DFT results

Compound & Space group & Functional & Remark & Magnetic moment [μB/formula unit] \\
\hline
Cl$_4$ErLi & P2/c, no. 13 & r2SCAN+rVV10 & 4f moments left out & 0.00 \\
Ca3Au & Pnma & DFT (PBE) & - & 0.00 \\